Within r²SCAN, La$_{8}$PdAg$_{2}$ [C2/m] is found to have an energy above the hull (EAH) of 25 meV per atom, a cohesive energy (E$_{coh}$) of 3.99 eV atom⁻¹, a density of states at the Fermi level of 0.84 per eV per atom, a γ$_{bare}$ of 21.9 mJ/(mol K²) and a ρ of 6.92 g/cc.
CaLaZn2Si2 [P-3m1] was studied in r²SCAN, where its energy above the hull (EAH) equals 0.0 meV per atom, its cohesive energy (E$_{coh}$) equals 3.68 eV atom⁻¹, its density of states at the Fermi level equals 0.41 per eV per atom, its γ$_{bare}$ equals 5.76 mJ/(mol K²) and its ρ equals 4.64 g/cc.